Computed values

r2SCAN predicts that Mg₂PdH₄ [I4/mmm] has a unit-cell volume (14 atoms) of 126.6 Å³. r2SCAN+rVV10 predicts that Mn2Ga2S5 [P-3m1] has a volume of the conventional unit cell (9 atoms) of 177.6 Å³. SevenNet-0 (machine-learned potential) gives BaPdGa [P21/c] a unit cell volume of 333.8 Å³ and a number of formula units Z of 4. r2SCAN gives TiPtAuAl [F-43m] a cell volume V of 252.8 Å³, a number of formula units Z of 4 and a volume per atom of 15.80 Å³. LDA gives Cu₂NiPt [P4/mmm] a cell volume of 47.17 Å³ and a number of atoms in the cell of 4. r2SCAN gives Sr3YTi2O9 [P-3m1] a cell volume V (Z = 1) of 201.9 Å³ and a volume per atom of 13.46 Å³. r2SCAN gives Hf₂Zn [I4/mmm] a cell volume of 116.6 Å³ and a number of formula units Z of 2. vdW-DF-cx predicts that half-Heusler MnNiSb [F-43m] has a conventional cell volume of 201.4 Å³, a number of atoms in the cell of 12 and a volume per atom of 16.78 Å³. SevenNet-l3i5 (machine-learned potential) predicts that Na2TeO4 [Fddd] has a cell volume of 905.6 Å³ and a number of atoms in the cell of 56. LDA gives SnBiSe₃ [R-3] a unit cell volume (hexagonal axes) of 820.3 Å³ and a number of atoms in the cell of 30. r2SCAN predicts that Li3N [Pm-3m] has a unit cell volume (Z = 1) of 57.76 Å³ and a volume per atom of 14.44 Å³. r2SCAN gives Sr₃CaTl₁₂ [Im-3m] a cell volume of 950.4 Å³ and a number of formula units Z of 2. r2SCAN+U predicts that Ni₅Mn₂O₈ [Immm] has a unit-cell volume of 297.3 Å³, a number of formula units Z of 2 and a volume per atom of 9.910 Å³. r2SCAN+rVV10 gives CsNb₁₉Sb₅Te₄ [P4mm] a unit cell volume (29 atoms) of 725.3 Å³. PBEsol gives Ni a unit cell volume (4 atoms) of 41.46 Å³. SevenNet-0 (machine-learned potential) gives Ag₂SiF₆ [Fm-3m] a cell volume of 491.0 Å³ and a number of atoms in the cell of 36. PBEsol predicts that HfVMoGa₄ [I-4m2] has a volume of the conventional unit cell (14 atoms) of 214.1 Å³. SevenNet-0 (machine-learned potential) predicts that MgHg₅S₃Se₃ [P3m1] has a unit cell volume of 339.0 Å³ and a number of atoms in the cell of 12. HSE06 gives Ti₃Cu₂In₃ [P-62m] a cell volume of 138.6 Å³ and a number of atoms in the cell of 8. r2SCAN gives calcite-type FeBO₃ a conventional cell volume (hexagonal axes) of 268.2 Å³, a number of formula units Z of 6 and a volume per atom of 8.940 Å³. PBE gives AlInGa₂O₆ [P-3m1] a unit-cell volume (10 atoms) of 111.6 Å³. MACE-MPA-0 (a learned potential that was trained on PBE), at its own relaxed structure and not DFT's gives Mn5Si3-type Ti₅Si₃ a unit cell volume of 247.8 Å³ and a number of atoms in the cell of 16. PET-OMat-S (machine-learned potential) predicts that EuTe [Fm-3m] has a unit cell volume (8 atoms) of 281.6 Å³. r2SCAN+rVV10 gives C₄H₆N₈S₂ [P2₁/c] a volume of the unit cell (Z = 4) of 868.0 Å³. PET-MAD-S 1.6 (machine-learned potential) gives TaInS₂ [P6₃/mmc] a volume of the unit cell (8 atoms) of 167.2 Å³ and a volume per atom of 20.90 Å³. PBE predicts that In₄Sb₃As [P-43m] has a cell volume V of 278.1 Å³, a number of atoms in the cell of 8 and a volume per atom of 34.76 Å³. PBEsol gives L10 NiZn a cell volume of 22.99 Å³ and a number of atoms in the cell of 2. PBE gives In₂AlNAs₂ [P3m1] a unit cell volume (Z = 1) of 135.5 Å³. r2SCAN+U predicts that BaMoO3 [C2221] has a unit cell volume (40 atoms) of 576.8 Å³. LAK gives CsMgBiBr₆ [P312] a unit cell volume (Z = 1) of 364.1 Å³. LDA predicts that ZrTe2 [P-3m1] has a unit-cell volume of 82.99 Å³ and a number of formula units Z of 1. r2SCAN predicts that MgTaRu₂ [Fm-3m] has a conventional cell volume of 240.6 Å³ and a number of atoms in the cell of 16.